BaSr2Lu4O9 (R3) by MACE-MPA-0 (machine-learned potential) → formation energy from the elements -3.5 eV per atom
HgBi2 (P-3m1), (10-11) surface, 9.4 Å film by PBEsol+D3(BJ) → work function 4.1 eV
Ba2IrAuZn6 (Fm-3m), recoil-free γ-ray resonance absorption by iridium-193 by r²SCAN → isomer shift at Ir nuclei with respect to a metallic Ir absorber 0.49 mm/s, iridium quadrupole splitting Δ 0.00 mm/s
V5Se2S6 (C2/m) by r²SCAN → Pugh's ratio B/G 1.47, longitudinal sound velocity 5.65 km s⁻¹, shear sound velocity 3.38 km s⁻¹, average speed of sound 3.74 km s⁻¹, Debye temp. 423 K, amorphous limit of the lattice thermal conductivity 1.0 W/(m·K)
Y3Zn3Al (C2/m) by r²SCAN → imaginary dielectric function ε_2 (interband only) at 0.5 eV 94, imaginary dielectric function ε_2 (interband only) at 0.75 eV 55, imaginary dielectric function ε_2 (interband only) at 1 eV 38, imaginary dielectric function ε_2 (interband only) at 1.25 eV 26, imaginary dielectric function ε_2 (interband only) at 1.5 eV 20, imaginary dielectric function ε_2 (interband only) at 2 eV 12
MgLaPd2Ga (I-4m2), neutral Ga-on-La antisite, 25-atom cell, from the pure elements by HSE (remark: doubtful: it includes the strain energy of another functional's geometry) → formation enthalpy 1.8 eV
diamond-cubic germanium (Fd-3m), Al(Ge)–F(i) pair by r²SCAN → (0/2-) charge transition level above the VBM 0.35 eV
MnPt2Ni9 (P-3m1) by GGA-PBEsol → average volume per atom 11 Å3/atom
AgZnAsO4 (I-4), As on Zn's site, in equilibrium with the phases into which the crystal would decompose by r2SCAN with HSE06 band edges (remark: further charges may be stable) → formation energy (E_F = E_g/2) 1.79 eV
Ba2Zn2B6O13 (P-1) by r²SCAN → ΔE(VB1–VB2) 0.06 eV
CoPd3 (P4/mmm), (110) surface, 3.8 Å film by HSE12s → DOS near E_F (about ±0.2 eV) 0.318 states/eV per atom, max. atomic spin moment m_s 2.725 μ_B
La3Y2Ga3O12 (Ia-3d) by r²SCAN → √⟨u²⟩ per Cartesian component for La at 0 K 0.033 Å, √⟨u²⟩ per Cartesian component for Y at 0 K 0.035 Å, √⟨u²⟩ per Cartesian component for Ga at 0 K 0.037 Å, √⟨u²⟩ per Cartesian component for O at 0 K 0.056 Å